First-principles data

At the PBEsol, quasi-harmonic to first order, at constant pressure level, DyTaN2 (P63/mmc) shows a PBEsol specific heat at constant pressure at 300 K of 77.2 J/(mol K). At the PBEsol, harmonic, at constant volume level, TmCuNiMnO6 (R3) (remark: relaxed again to a c axis 9% longer than its try's) shows a vibrational heat capacity at 298 K from PBEsol harmonic phonon calculations of 190 J/(mol K). According to PET-OMAD-S (machine-learned potential), SrZn5 (P6/mmm) has an absolute entropy at 298.15 K of 240.36 J/(mol K). At the GGA-PBEsol level, Mg8SnSi3 (Pm-3m) shows a mean linear expansion coefficient α at 300 K of 14.55 ppm/K, a heat-capacity-weighted average of the mode Grüneisen parameters at 300 K of 1.362, a heat capacity C_p at 300 K of 278.5 J/(mol K) and an absolute entropy at 298.15 K of 333.4 J/(mol K). According to PBEsol, harmonic, LiTbTe2 (I4_1/amd) has a vibrational entropy at 298 K (PBEsol) of 175.2 J/(mol K), a lowest cell-doubling zone-boundary phonon frequency from PBEsol (imaginary frequencies given as negative) of 28 cm⁻¹, a highest Γ-point phonon frequency without LO-TO splitting (PBEsol) of 164 cm⁻¹, an average phonon wavenumber in GGA-PBEsol of 112 cm⁻¹, a harmonic ZPVE at the GGA-PBEsol level of 20.9 meV/atom and an upper bound over lower bound of the lowest phononic bandgap from DFT-PBEsol (taken as 1 without a gap) of 1.06. At the PET-OMAD-S (machine-learned potential) level, B3PN2 (Imm2) shows a mean linear expansion coefficient α at 300 K of 2.440 ppm/K, a heat-capacity-weighted average of the mode Grüneisen parameters at 300 K of 0.748, a heat capacity C_p at 300 K of 70.26 J/(mol K) and an absolute entropy at 298.15 K of 37.944 J/(mol K). According to PET-MAD, harmonic, at constant volume, on a structure that the potential relaxed and DFT didn't, TlAg3O3 (P2/c) has a harmonic vibrational heat capacity at T = 298 K using a machine-learning force field (MLFF) of 154.7 J/(mol K). According to GGA-PBEsol, hcp hafnium metal (Hf) has a lowest zone-centre optic mode frequency (negative when imaginary) of 78.40 cm⁻¹, a mean linear expansion coefficient α at 300 K of 6.420 ppm/K, a heat-capacity-weighted average of the mode Grüneisen parameters at 300 K of 1.147, a heat capacity C_p at 300 K of 25.18 J/(mol K) and an absolute entropy at 298.15 K of 44.96 J/(mol K). Measurements on it find a linear thermal expansion coefficient of 5.9 10⁻⁶/K (α (hcp), 273 to 873 K, isotropic average), a Grüneisen parameter of 0.98, a heat capacity of 26.2 J/(mol K) and a standard entropy of 10.41 cal/(mol K) (hexagonal, 298 K). According to a learned potential, quasi-harmonic to first order, at constant pressure, on a structure that the potential relaxed and DFT didn't, Ba3TbHg3Tl (P4mm) has a constant-pressure heat capacity at 300 K from a machine-learning potential of 201.6 J/(mol K). According to PET-OMAD-S (machine-learned potential), ZnO (F-43m) (at 6 GPa) has a mean linear expansion coefficient α at 300 K of 1.108 ppm/K, a heat-capacity-weighted average of the mode Grüneisen parameters at 300 K of 0.195, a heat capacity C_p at 300 K of 39.50 J/(mol K) and an absolute entropy at 298.15 K of 45.22 J/(mol K). When ZnO (P63mc) at ambient pressure is measured, the linear thermal expansion coefficient is 6.7 10⁻⁶/K (293 to 1273 K), the Grüneisen parameter is 0.64 (298 K) and the standard entropy is 44 J/(mol K) (298 K). When ZnO (hexagonal, P63mc) at ambient pressure is measured, the heat capacity is 40.2 J/(mol K) (single crystal). At the GGA-PBEsol level, AlB2-type titanium diboride (TiB2) (P6/mmm) shows a lowest zone-centre optic mode frequency (negative when imaginary) of 525.9 cm⁻¹, a mean linear expansion coefficient α at 300 K of 4.680 ppm/K, an in-plane (⊥ c) coefficient of linear thermal expansion at 300 K of 3.453 ppm/K, a linear thermal expansivity along c at 300 K of 7.133 ppm/K, a heat-capacity-weighted average of the mode Grüneisen parameters at 300 K of 1.286 and a heat capacity C_p at 300 K of 43.74 J/(mol K). Experiment gives TiB2 (P6/mmm) a linear thermal expansion coefficient of 8.1 10⁻⁶/K (AlB2 type), a linear thermal expansion coefficient of 6.6 10⁻⁶/K (hexagonal, in the basal plane, 298 to 1273 K), a linear thermal expansion coefficient of 8.6 10⁻⁶/K (hexagonal, along c, 298 to 1273 K) and a heat capacity of 10.58 cal/(mol K) (298 K). At the PET-OMAD-S (machine-learned potential) level, low-temperature LaIr2Si2 shows a lowest zone-centre optic mode frequency (negative when imaginary) of 105.3 cm⁻¹, a mean linear expansion coefficient α at 300 K of 4.463 ppm/K, a heat-capacity-weighted average of the mode Grüneisen parameters at 300 K of 0.936, a heat capacity C_p at 300 K of 112.90 J/(mol K) and an absolute entropy at 298.15 K of 150.45 J/(mol K).